Simulation summary

(10-11)-oriented Cr3TeSe2 surface in R-3m by r2SCAN+rVV10 → specific surface energy 0.72 J m⁻²
film of Ag(100) (Fm-3m) on KZnF3(100) (Pm-3m), lattice match 3 by r2SCAN+rVV10 → shortest interfacial contact distance 2.61 Å, dipole-induced potential shift at the interface -0.207 eV